| crystal | symmetry | method | result |
|---|---|---|---|
| Ba₃AgIn₂ | Cmmm | r²SCAN | mean Bader basin volume (Ba) 30.9 Å³; mean Bader basin volume (Ag) 39.3 Å³; mean Bader basin volume (In) 44.1 Å³ |
| Ba3ZnRu2O9 | P63/mmc | r²SCAN | mean Bader basin volume (Ba) 21.9 Å³; mean Bader basin volume (Zn) 8.4 Å³; mean Bader basin volume (Ru) 9.7 Å³; mean Bader basin volume (O) 12.4 Å³ |
| cubic RbCdF₃ | - | r²SCAN | mean Bader basin volume (Rb) 25.6 Å³; mean Bader basin volume (Cd) 13.7 Å³; mean Bader basin volume (F) 15.6 Å³ |
| Sr3Rh2O7 | Ccce | r²SCAN | mean Bader basin volume (Sr) 16.0 Å³; mean Bader basin volume (Rh) 10.6 Å³; mean Bader basin volume (O) 12.5 Å³ |
| Y₄SbAs₂Se | P2/m | r²SCAN+rVV10 | mean Bader basin volume (Y) 15.9 Å³; mean Bader basin volume (Sb) 39.3 Å³; mean Bader basin volume (As) 33.8 Å³; mean Bader basin volume (Se) 33.4 Å³ |
| SrTi(BO₃)₂ | R3̄ | r²SCAN | mean Bader basin volume (Sr) 16.8 Å³; mean Bader basin volume (Ti) 6.8 Å³; mean Bader basin volume (B) 1.6 Å³; mean Bader basin volume (O) 14.3 Å³ |
| SrBiTaO₆ | P3̄1c | r²SCAN | mean Bader basin volume (Sr) 18.1 Å³; mean Bader basin volume (Bi) 12.8 Å³; mean Bader basin volume (Ta) 9.1 Å³; mean Bader basin volume (O) 16.3 Å³ |
| HfTa₂P | Cmcm | r²SCAN | mean Bader basin volume (Hf) 14.9 Å³; mean Bader basin volume (Ta) 17.9 Å³; mean Bader basin volume (P) 18.0 Å³ |
| HfFeSi₂ | Pnma | r²SCAN | mean Bader basin volume (Hf) 12.8 Å³; mean Bader basin volume (Fe) 12.8 Å³; mean Bader basin volume (Si) 15.0 Å³ |
| Mn₂Pd₅Au₅ | C2/m | r²SCAN | mean Bader basin volume (Mn) 10.8 Å³; mean Bader basin volume (Pd) 15.8 Å³; mean Bader basin volume (Au) 18.1 Å³ |
| FrAl(NH2)4 | P4/n | r²SCAN+rVV10 | mean Bader basin volume (Fr) 38.3 Å³; mean Bader basin volume (Al) 3.8 Å³; mean Bader basin volume (N) 18.8 Å³; mean Bader basin volume (H) 3.8 Å³ |
| Ca₂Cu₂In | Cmmm | r²SCAN | mean Bader basin volume (Ca) 14.6 Å³; mean Bader basin volume (Cu) 22.8 Å³; mean Bader basin volume (In) 37.8 Å³ |